1. MgAl2HfN4 (space group Pc): r²SCAN, for one domain at 0 K magnitude of the longitudinal piezoelectric coefficient d_33 along c 16.3 pC/N